BaPbSi2O6 (#63) | DFT (r2SCAN) | electronic permittivity 3.19 | ionic permittivity 6.39 | refractive index 1.79 | birefringence 0.074 | reflectance below the gap 0.080 | electronic polarisability 15.8 Å³ per formula unit
GdCuO2 (#166) | hybrid DFT (HSE06) | electronic permittivity 4.16 | refractive index 2.04 | birefringence 0.141 | reflectance below the gap 0.117 | electronic polarisability 7.84 Å³ per formula unit
NbSbO4 (#7) | r2SCANh | electronic permittivity 5.43 | lowest optical vibration at Γ 93 cm⁻¹ | highest vibration at Γ, with the longitudinal shift 823 cm⁻¹
Bi2Se3 (P-3m1) | hybrid DFT (HSE06) | electronic permittivity 13.5 | refractive index 3.68 | birefringence 0.985 | reflectance below the gap 0.328 | electronic polarisability 28.5 Å³ per formula unit; vs observed: Bi2Se3 (R-3m): electronic permittivity = 29 (in the basal plane, 298 K, free-carrier (Drude) part separated, infrared reflectance oscillator fit)
Sr2VN3 (#15) | hybrid DFT (HSE06) | electronic permittivity 5.75 | refractive index 2.40 | birefringence 0.159 | reflectance below the gap 0.169 | electronic polarisability 14.1 Å³ per formula unit
YAlTeO6 (P-31c) | DFT (r2SCAN) | electronic permittivity 3.48 | ionic permittivity 8.17 | refractive index 1.87 | birefringence 0.053 | reflectance below the gap 0.091 | electronic polarisability 11.5 Å³ per formula unit
Pr4NS3Cl3 (P63mc) | DFT (r2SCAN) | electronic permittivity 5.28 | ionic permittivity 9.47 | refractive index 2.30 | birefringence 0.100 | reflectance below the gap 0.155 | electronic polarisability 37.3 Å³ per formula unit
Bi3O4Cl (#15) | DFT (r2SCAN) | electronic permittivity 4.97 | ionic permittivity 19.1 | refractive index 2.23 | birefringence 0.056 | reflectance below the gap 0.145 | electronic polarisability 20.8 Å³ per formula unit
phenakite (Be2SiO4) | DFT (r2SCAN) | electronic permittivity 2.74 | ionic permittivity 3.19 | refractive index 1.66 | birefringence 0.014 | reflectance below the gap 0.061 | electronic polarisability 5.40 Å³ per formula unit; vs observed: refractive index = 1.654 (phenacite, at 589 nm, single listed index), size of the birefringence = 0.016 (phenakite, single crystal, at 589 nm)
Ba2YFeO6 (Fm-3m) | hybrid DFT (HSE06) | electronic permittivity 5.84 | refractive index 2.42 | birefringence 0.000 | reflectance below the gap 0.172 | electronic polarisability 20.3 Å³ per formula unit
NaBa3BiO6 (#167) | DFT (r2SCAN) | electronic permittivity 3.96 | ionic permittivity 11.2 | refractive index 1.99 | birefringence 0.039 | reflectance below the gap 0.109 | electronic polarisability 22.6 Å³ per formula unit
Ti3SnO7 (#11) | r2SCANh | electronic permittivity 5.82 | lowest optical vibration at Γ -83 cm⁻¹ | highest vibration at Γ, with the longitudinal shift 948 cm⁻¹
NaScCl4 (#60) | hybrid DFT (HSE06) | electronic permittivity 2.85 | refractive index 1.69 | birefringence 0.049 | reflectance below the gap 0.065 | electronic polarisability 13.5 Å³ per formula unit
DySBr (#59) | hybrid DFT (HSE06) | electronic permittivity 4.23 | refractive index 2.06 | birefringence 0.229 | reflectance below the gap 0.120 | electronic polarisability 10.7 Å³ per formula unit
Cd2B2O5 (#2) | DFT (r2SCAN) | electronic permittivity 3.23 | ionic permittivity 5.74 | refractive index 1.80 | birefringence 0.108 | reflectance below the gap 0.081 | electronic polarisability 10.7 Å³ per formula unit
Bi4CrS7 (#12) | hybrid DFT (HSE06) | electronic permittivity 11.3 | refractive index 3.36 | birefringence 0.670 | reflectance below the gap 0.292 | electronic polarisability 54.4 Å³ per formula unit